DFT results

crystal	space group	theory	remark	bulk over shear modulus	longitudinal sound speed [km/s]	transverse sound speed [km/s]	mean sound speed [km/s]	Debye temperature [K]	minimum lattice thermal conductivity [W/(m K)]
orthorhombic Ca3Pd3Sn	Cmcm	r²SCAN	metallic, and in good metals electrons carry most of the heat	3.14	3.89	1.84	2.07	216	0.52
orthorhombic La2PdAuZn4	Amm2	r²SCAN	metallic, and in good metals electrons carry most of the heat	3.17	3.64	1.72	1.93	211	0.53
rhombohedral Y3MgAu4	R-3m	r²SCAN	metallic, and in good metals electrons carry most of the heat	4.06	3.37	1.45	1.64	174	0.45
tetragonal ScGa2Al	P4/mmm	r²SCAN	metallic, and in good metals electrons carry most of the heat	1.51	5.61	3.33	3.68	428	1.0
LaAu6Al	P4/mmm	r²SCAN	metallic, and in good metals electrons carry most of the heat	6.85	3.12	1.09	1.24	135	0.39
BaAu2In2	Pnma	r²SCAN	metallic, and in good metals electrons carry most of the heat	3.20	2.95	1.39	1.56	156	0.36
Ruddlesden-Popper Sr2ZrO4	-	r²SCAN	-	1.77	6.67	3.79	4.21	503	1.3
hexagonal HoCuAl	P-62m	r²SCAN	metallic, and in good metals electrons carry most of the heat	2.01	4.47	2.45	2.73	307	0.74
orthorhombic La2FeC4	Ibam	r²SCAN	metallic, and in good metals electrons carry most of the heat	2.34	5.26	2.74	3.07	369	0.97
tetragonal SmCoSi	P4/nmm	r²SCAN	metallic, and in good metals electrons carry most of the heat	1.67	4.49	2.59	2.87	324	0.77
hexagonal Y3RhAg2In3	P-62m	r²SCAN	metallic, and in good metals electrons carry most of the heat	2.51	4.15	2.12	2.37	250	0.59
rhombohedral RhSe	R3m	r²SCAN	metallic, and in good metals electrons carry most of the heat	2.45	4.84	2.49	2.79	317	0.80
tetragonal Zn2GeSiN4	I-42m	r²SCAN	-	1.80	8.02	4.53	5.04	680	2.0
orthorhombic Sr2CaSn5	Cmcm	r²SCAN	metallic, and in good metals electrons carry most of the heat	1.81	3.42	1.93	2.14	204	0.41
cubic ZrCoIrAl	F-43m	r²SCAN	metallic, and in good metals electrons carry most of the heat	2.19	5.46	2.91	3.25	391	1.0
tetragonal Sr4InS5	I4	r²SCAN+rVV10	metallic, and in good metals electrons carry most of the heat	1.75	4.90	2.79	3.10	310	0.66
orthorhombic Nb14PtSn	Cmmm	r²SCAN	metallic, and in good metals electrons carry most of the heat	3.77	5.13	2.27	2.56	291	0.78
AlNb4Te8	R3m	r²SCAN+rVV10	-	2.18	3.85	2.06	2.30	228	0.49
ScNiRhAl	F-43m	r²SCAN	metallic, and in good metals electrons carry most of the heat	5.14	5.43	2.13	2.42	297	0.92
trigonal Cd2TeS	P3m1	r²SCAN+rVV10	-	3.59	3.56	1.60	1.81	174	0.39
orthorhombic Ba2Sb2As	Immm	r²SCAN+rVV10	metallic, and in good metals electrons carry most of the heat	1.91	3.49	1.94	2.16	199	0.39
tetragonal ZrNbSi	I4/mmm	r²SCAN	metallic, and in good metals electrons carry most of the heat	2.37	6.13	3.19	3.57	404	1.0
orthorhombic Ni2NbBO6	Pnma	r²SCAN+U	-	2.13	7.65	4.11	4.59	638	1.9
rhombohedral Cs2RbK2CuSb2	R-3m	r²SCAN+rVV10	-	1.90	2.72	1.51	1.69	149	0.28